First-principles data

compound	symmetry	system	theory	result
Ce-Mg-Ni compound Ce2MgNi2	No. 127	-	r²SCAN	interband ε2 (3 eV) 16; interband ε2 (5 eV) 5.9
Sc-Zr-Ru compound ScZr2Ru3	No. 123	-	r²SCAN	unscreened plasma energy of free electrons 5.27 eV; least unscreened plasma energy over polarisations 5.07 eV; lowest plasmon 11.73 eV; sunlight absorbed by an opaque piece 46 %; daylight through a 10 nm film 25 %; width of hyperbolic range 0.00 eV
Hf-Zr-Ru compound Hf2ZrRu3	No. 123	-	r²SCAN	plasma frequency 4.29 eV; rms Fermi velocity 7.85 ×10⁵ m/s; resistivity times mean free path 21.5 ×10⁻¹⁶ Ω m²; lowest plasma frequency 4.28 eV; highest plasma frequency 4.29 eV; resistivity times mean free path along best axis 21.1 ×10⁻¹⁶ Ω m²
Y2Fe2GaGe2Si	No. 1	-	r²SCAN	volume 17.8 Å³ per atom
rubidium zinc germanide Rb2ZnGe	No. 63	-	r²SCAN	theoretical band gap 0.70 eV
A15 Zr3Sn	-	-	r²SCAN	rms displacement along one axis at 0 K (Zr) 0.041 Å; rms displacement along one axis at 0 K (Sn) 0.037 Å
SrLaMnSbO6	No. 7	-	r2SCAN+U	mean electron mass 0.54 electron masses
yttrium zinc telluride Y5ZnTe4	No. 87	-	r2SCAN+rVV10	states at Fermi level with spin-orbit coupling 0.33 per eV per atom
Y-Ru-Zn compound Y3RuZn2	No. 65	-	r²SCAN	interband ε2 (3 eV) 11; interband ε2 (5 eV) 8.5
Ti-Nb-Pd compound TiNbPd8	No. 83	external pressure of 4 GPa	DFT-LDA	density of states within about 0.2 eV of the Fermi level 0.906 states/eV per atom
Sc-Pt-In compound ScPtIn	No. 189	-	r²SCAN	permittivity at 633 nm (ε1) 4.5; permittivity at 633 nm (ε2) 25
francium rubidium bromide FrRb2Br3	No. 164	-	r2SCAN+rVV10	field gradient Vzz (Fr) -10.9 ×10²¹ V/m²; field gradient's asymmetry (Fr) 0.00; field gradient Vzz (Rb) 0.72 ×10²¹ V/m²; field gradient's asymmetry (Rb) 0.00; quadrupole coupling size (Rb) 2.33 MHz; highest NQR line (Rb) 1.16 MHz